DFT results

- MgB9N (R-3m): r²SCAN + spin-orbit coupling energy separation of the spin-split valence bands 0.00 meV, valence-band spin-splitting coefficient α 0.00 eV Å, conduction-band spin splitting 0.00 meV, spin-splitting coefficient α<sub>CB</sub> 0.00 eV Å
- tetragonal AsGeNi<sub>14</sub> (#123): DFT-r2SCAN net magnetic moment μ 0.48 μB/atom
- tetragonal GeN<sub>4</sub>SiZn<sub>2</sub> (#82): DFT-r2SCAN rms thermal displacement of N atoms parallel to c at 298 K 0.063 Å, u<sub>rms</sub>,⊥c(N, 298 K) 0.061 Å
- N2S3O2 (C2/c): rVV10 length of lattice vector c 6.659 Å, calculated density 2.190 g/cm3, mean nearest-neighbor separation 1.536 Å, β angle of the conventional unit cell 98.58 deg
- cubic AuCuSb (#216): DFT-r2SCAN mean Bader effective charge Q<sub>B</sub> of Cu 0.14 e, mean Bader effective charge Q<sub>B</sub> of Au -0.46 e, mean Bader effective charge Q<sub>B</sub> of Sb 0.32 e
- Ca2In (Cmcm): DFT-HSE06 theoretical energy gap 0.00 eV
- rhombohedral CaF<sub>4</sub>Sr (#166), La substituting for Ca, Δμ at the growth limit of lowest defect ΔH<sub>f</sub>: r²SCAN with HSE06 band edges (remark: further charges may be stable) formation energy in the +1 charge state with the Fermi level at the valence band maximum -7.25 eV
- MgNiRhO4 (Imma): r²SCAN+U V/N 10.7 Å³ per atom
- WTa2Ru5 (Fmm2): DFT-PBEsol lowest zone-center optical phonon frequency (negative if imaginary) 37.10 cm-1, electron-phonon coupling constant λ 0.950, average distance an electron travels between collisions at 300 K 2.726 nm
- monoclinic Ag<sub>2</sub>CuFeO<sub>4</sub> (#10): r²SCAN+U phonon contribution to the Helmholtz free energy (T = 50 K) 57 meV atom⁻¹, phonon contribution to the Helmholtz free energy (T = 100 K) 55 meV atom⁻¹, phonon contribution to the Helmholtz free energy (T = 200 K) 44 meV atom⁻¹, phonon contribution to the Helmholtz free energy (T = 298 K) 24 meV atom⁻¹, phonon contribution to the Helmholtz free energy (T = 600 K) -73 meV atom⁻¹, phonon contribution to the Helmholtz free energy (T = 1000 K) -259 meV atom⁻¹
- orthorhombic CoInNiPdSb (#25), superlattice period 1 + 1: DFT-PBEsol V/N 16.1 Å³ per atom
- ilmenite-type magnesium metagermanate (#148), temperature: 300: DFT-r2SCAN r2SCAN Boltzmann-transport lattice thermal conductivity κ<sub>l</sub> along the best-conducting direction at 300 K 18.14 W/(m K), Tr(κ<sub>L</sub>)/3 of the isotopically pure material at 300 K (BTE, r2SCAN functional) 17.46 W/(m K), fractional four-phonon contribution to the inverse lifetime of heat-carrying phonons at 300 K from Boltzmann transport theory at the r2SCAN level 2.7 %, phonon mean free path at which the normalized cumulative κ<sub>L</sub> reaches 0.5 (BTE with r2SCAN, T = 300 K) 66.9 nm, κ<sub>L</sub> along a at 300 K (BTE, r2SCAN) 18.14 W/(m K), BTE-calculated b-direction phonon thermal conductivity κ<sub>ph</sub> at 300 K in r2SCAN 18.14 W/(m K)
- ZrCrSb (Pnma): PBEsol+SOC largest atomic spin magnetic moment 2.800 μ_B, largest single-atom μ<sub>orb</sub> (magnitude) 0.003 μ_B
- Y2CoGe (Amm2): DFT-r2SCAN average Bader volume of Y 17.2 Å3, average Bader volume of Co 25.4 Å3, average Bader volume of Ge 28.6 Å3
- Sr5YZn6 (Cmmm): DFT-r2SCAN R at λ = 450 nm 60 %, R at λ = 550 nm 56 %, R at λ = 633 nm 52 %, R at λ = 650 nm 52 %
- triclinic Ag<sub>6</sub>Mo<sub>10</sub>O<sub>33</sub> (#2), Nd substituting for Ag, 2i position, fractional coordinates 0.16, 0.48, 0.21: r²SCAN with HSE06 band edges (remark: further charges may be stable) zero-phonon energy for hole capture at a centre of charge +1 2.12 eV, Franck–Condon relaxation energy on hole trapping by the +1 charge state 0.65 eV, mean energy of the phonons coupled to hole capture by a centre of charge +1 78 meV, classical energy barrier for hole capture by multiphonon emission at charge +1 0.85 eV, peak emission energy E<sub>em</sub> for hole capture at charge +1 (if radiative) 1.48 eV, emission FWHM at 300 K for hole capture in charge state +1 0.56 eV
- Er2O2(CN2) (P-3m1): DFT-r2SCAN (remark: without LO-TO splitting) highest-frequency Γ mode without LO–TO splitting 2141 cm-1
- tetragonal O<sub>6</sub>PbSn<sub>2</sub>Sr (#121), under biaxial strain of -1.5% in the (100) plane: DFT-PBEsol theoretical lowest direct bandgap 2.133 eV
- monoclinic O<sub>8</sub>P<sub>2</sub>PuRb<sub>3</sub> (#12): r²SCAN+U net magnetic moment μ 0.36 μB/atom
- orthorhombic Br<sub>3</sub>CsK<sub>2</sub> (#71), pressurized to 4 GPa: DFT-r2SCAN unit-cell edge length a 4.447 Å, b 6.524 Å, length of lattice vector c 13.99 Å, calculated density 3.689 g/cm3, mean nearest-neighbor separation 3.134 Å, min. Br–1NN distance 3.092 Å
- monoclinic La<sub>5</sub>P<sub>6</sub>Y (#12): r²SCAN+rVV10 occupation n_5d per La atom 1.9, occupation n_4f per La atom 0.2, lanthanum 4f band centre (filled states only, Fermi level at zero) -1.20 eV, occupation n_4d per Y atom 1.8, occupation n_3p per P atom 4.0, phosphorus 3p band centre (filled states only, Fermi level at zero) -1.59 eV
- orthorhombic yttrium oxide fluoride (#62), (101) face, terminated by F over F, from the bulk band edges: DFT-r2SCAN surface electron affinity (EA) 1.12 eV
- monoclinic AgCuGeSe<sub>3</sub> (#9): DFT-r2SCAN EFG tensor eigenvalue V<sub>zz</sub> for Ag -3.02 ×10²¹ V/m², Ag quadrupolar asymmetry parameter η<sub>Q</sub> 0.44, EFG tensor eigenvalue V<sub>zz</sub> for Cu 3.42 ×10²¹ V/m², Cu quadrupolar asymmetry parameter η<sub>Q</sub> 0.47, absolute value of the nuclear quadrupole coupling constant of copper 18.2 MHz, highest Cu NQR frequency 9.41 MHz
- hexagonal AlMg<sub>2</sub>Pt (#194): DFT-r2SCAN (remark: metallic, and in good metals electrons carry most of the heat) K/G 1.72, longitudinal sound velocity v<sub>L</sub> 5.21 km s⁻¹, transverse sound velocity 2.98 km s⁻¹, average sound speed v<sub>avg</sub> 3.31 km s⁻¹, T<sub>D</sub> 378 K, theoretical minimum κ<sub>L</sub> 0.91 W/(m K)
- cubic IrSr<sub>2</sub> (#225): DFT-r2SCAN CIE 1976 lightness 66, CIE a* 19, CIE b* -5, CIELAB chroma 19
- hexagonal Ga<sub>2</sub>ISr<sub>2</sub> (#194), (0001) face: r²SCAN+rVV10 E<sub>surf</sub> 0.48 J/m^2
- cubic CI<sub>3</sub>LiN<sub>2</sub>Sr<sub>2</sub> (#227): DFT-r2SCAN C quadrupolar asymmetry parameter η<sub>Q</sub> 0.00, EFG tensor eigenvalue V<sub>zz</sub> for N 1.50 ×10²¹ V/m², N quadrupolar asymmetry parameter η<sub>Q</sub> 0.00, absolute value of the nuclear quadrupole coupling constant of nitrogen 0.741 MHz, highest N NQR frequency 0.556 MHz, EFG tensor eigenvalue V<sub>zz</sub> for I 3.55 ×10²¹ V/m²
- CeBr3 (P63/m): r²SCAN+U V/N 31.3 Å³ per atom
- tetragonal CrF<sub>7</sub>Rb<sub>3</sub> (#127): r²SCAN+U Weiss temperature θ<sub>W</sub> -0.48 K
- monoclinic Fe<sub>2</sub>NaO<sub>3</sub> (#11): r²SCAN+U electron effective mass 4.60 m_0
- tetragonal B<sub>2</sub>CPt<sub>2</sub>Sr (#139): PET-OMat-S (machine-learned potential) bulk modulus 178 GPa
- orthorhombic Al<sub>11</sub>Hf<sub>4</sub>Si (#47): DFT-r2SCAN DOS at E<sub>F</sub> with SOC 0.31 per eV per atom, cohesion energy calculated with SO coupling 4.68 eV/atom